DFT results

HSEsol gives ZrS3 in P21/m (remark: the highest polar mode's) a zone-center transverse-optic mode frequency ω_TO of 554 cm⁻¹.

r2SCAN+rVV10, harmonic predicts that rock-salt InTe has a zone-center transverse-optic mode frequency ω_TO of 87.4 cm⁻¹.

HSE06+D3 predicts that K2 O4 S1 in Pnma (remark: the highest polar mode's) has a zone-center transverse-optic mode frequency ω_TO of 1205 cm⁻¹.

AM05 predicts that cubic Cu₃N (remark: the highest polar mode's) has a zone-center transverse-optic mode frequency ω_TO of 671 cm⁻¹.